DFT results

[r²SCAN] monoclinic NaMg3(HAsO4)2(AsO4) (space group #15): single-crystal elastic constant C44 = 37.4 GPa, single-crystal elastic constant C55 = 55.5 GPa, single-crystal elastic constant C66 = 44.4 GPa, single-crystal elastic constant C15 = 6.8 GPa, single-crystal elastic constant C25 = 4.7 GPa, single-crystal elastic constant C35 = -9.0 GPa
[r²SCAN] tetragonal ZrMnRh4Zn2 (space group #123): slope of ln(magnetic moment) vs. ln(volume) = 0.51, bulk modulus = 187 GPa
[PBE] Tm3Mn3B (space group I41/amd): volume per atom = 19.3 Å³/atom
[r²SCAN] hexagonal ScAgIn (space group #194) (remark: metallic, and in good metals electrons carry most of the heat): bulk/shear modulus ratio = 1.99, longitudinal sound velocity = 4.37 km s⁻¹, sound velocity v_T (shear mode) = 2.39 km s⁻¹, average speed of sound = 2.67 km s⁻¹, θ_D = 290 K, minimal lattice thermal conductivity (k_min) = 0.68 W/m·K
[r2SCAN with HSE06 band edges] monoclinic ZrO2 (space group #14), Al interstitial (remark: further charges may be stable): unpaired-electron count n_unp at a net charge of +3 = 0.00, unpaired-electron count n_unp at a net charge of +2 = 1, unpaired-electron count n_unp at a net charge of +1 = 0.00
[SevenNet-0 (machine-learned potential)] rhombohedral Cu6Ge (space group #166), under an applied pressure of 6 GPa: volume per atom = 11.9 Å³/atom
[r²SCAN] tetragonal AgCuIrF6 (space group #102): modulus of the Cu atomic spin moment with SO coupling = 0.53 μ_B, total spin mag. moment incl. SO coupling = 0.85 μB per formula unit
[r²SCAN] rhombohedral Sr2CaAg9 (space group #166): Drude plasma frequency = 4.02 eV, root-mean-square Fermi velocity = 6.06 ×10⁵ m/s, resistivity–mean free path product (ρλ) = 20.9 ×10⁻¹⁶ Ω m², minimum plasma energy ħω_p = 3.82 eV, ω_p,max = 4.40 eV, resistivity–mean free path product along the best axis = 19.4 ×10⁻¹⁶ Ω m²
[HSE06] rhombohedral SrPtCuZn (space group #160): min. optical phonon freq. at Γ (imag. as negative) = 68.00 1/cm
[r²SCAN] rhombohedral FeNi2Al4 (space group #166) (remark: With all its spins parallel, the crystal lies 59 meV per spin above this order in r2SCAN, which is far more than in the model. So its spins don't follow the model, and none of these values can be relied on): paramagnetic Curie temperature θ_p = -197 K
[r2SCAN+rVV10] C4H8CuN4O8 (space group C2/c): single-crystal elastic constant C46 = 7.1 GPa
[HSE06 with independent particles, at long wavelengths] tetragonal HfOS (space group #129), wavelength: 193: n(0) (HSE06, IPA) = 2.72, zero-frequency IPA birefringence from the HSE06 band structure = 0.062
[r²SCAN] BaH2TeO2F4 (space group Pmn21): bulk/shear modulus ratio = 2.36, longitudinal sound velocity = 3.63 km s⁻¹, sound velocity v_T (shear mode) = 1.89 km s⁻¹, average speed of sound = 2.11 km s⁻¹, θ_D = 263 K, minimal lattice thermal conductivity (k_min) = 0.72 W/m·K
[HSE06] hexagonal ScInSe2 (space group #194), -2% biaxial strain parallel to (0001): volume per atom = 24.7 Å³/atom
[r²SCAN] tetragonal SrY4In5 (space group #123): CIE L* = 82, a* value = 0.00, CIELAB b* (+ yellow, − blue) = -2, CIELAB chroma = 2
[r²SCAN] trigonal Ba3BiSn2O9 (space group #164): DOS at the Fermi level = 0.083 per eV per atom
[HSE06] huntite-type ErAl3(BO3)4, CB electrons: thermopower at 600 K for a doping level of 1e+18 cm⁻³ = -742 μV/K, thermopower at 600 K for a doping level of 1e+19 cm⁻³ = -544 μV/K, thermopower at 600 K for a doping level of 1e+20 cm⁻³ = -346 μV/K, thermopower at 600 K for a doping level of 1e+21 cm⁻³ = -152 μV/K
[r²SCAN] monoclinic FeCo3Ir (space group #12): nearest-neighbour spacing d(Co–Co) = 2.47 Å, distance between the nearest cobalt and iridium atoms = 2.54 Å, distance between the nearest iron and cobalt atoms = 2.54 Å
[r2SCAN, against HSE06's band edges] wurtz-stannite Cu2MgSiS4, H interstitial: donor level below the CBM = 1.82 eV, deepest defect level measured from the nearest band edge = 1.25 eV, acceptor level above the VBM = 1.25 eV, defect formation energy of interstitial hydrogen in the +1 charge state for E_F at the top of the valence band = 0.85 eV
[MS1] LiInTe2 (space group P-3m1), +1.5% uniaxial strain along [11-20]: volume per atom = 27.1 Å³/atom
[r2SCAN+rVV10] trigonal Nb3OBr7 (space group #156): VB1–VB2 splitting = 0.00 eV
[r²SCAN] tetragonal LaPt2Ga2 (space group #129): interband part of Im ε(ω) at a photon energy of 0.5 eV = 76, interband part of Im ε(ω) at a photon energy of 0.75 eV = 50, interband part of Im ε(ω) at a photon energy of 1 eV = 42, interband part of Im ε(ω) at a photon energy of 1.25 eV = 23, interband part of Im ε(ω) at a photon energy of 1.5 eV = 15, interband part of Im ε(ω) at a photon energy of 2 eV = 12
[r2SCAN+rVV10] orthorhombic TeS2 (space group #60): theoretical direct gap E_g,dir with spin-orbit coupling included = 1.49 eV
[r²SCAN] rhombohedral VB2 (space group #166), ε_[0001] = -0.8%, uniaxial: min. optical phonon freq. at Γ (imag. as negative) = 290.1 1/cm
[HSE06] ZnO, Zn-site Mg neighboring O-site F: E_bind for F_{O}• + Mg_{Zn}× ⇌ (F_{O}-Mg_{Zn})• (positive if bound) = 0.06 eV
[r²SCAN] orthorhombic ZrNbO4F (space group #17): single-crystal elastic constant C11 = 271 GPa, single-crystal elastic constant C12 = 61.7 GPa, single-crystal elastic constant C13 = 60.1 GPa, single-crystal elastic constant C22 = 378 GPa, single-crystal elastic constant C23 = 132 GPa, single-crystal elastic constant C33 = 251 GPa
[r²SCAN] rhombohedral Ta3Sb(PO4)6 (space group #146), temperature: 300 K: median velocity of the phonons responsible for heat conduction = 2.5 km s⁻¹
[r²SCAN] monoclinic Ta3VRu (space group #12): total DOS at the Fermi energy calculated with SOC = 0.59 per eV per atom, atomisation energy per atom including spin-orbit effects = 6.89 eV per atom
[r2SCAN+rVV10] monoclinic BaAlSbS4 (space group #11): volume per atom = 26.8 Å³/atom
[r²SCAN] tetragonal LaYCo4P4 (space group #123): volume per atom = 14.8 Å³/atom
[MACE-MPA-0 (machine-learned potential)] monoclinic NaLiCoSnO4 (space group #10): bulk modulus = 90 GPa
[r²SCAN] orthorhombic Mg4PdGa2 (space group #65): volume per atom = 18.8 Å³/atom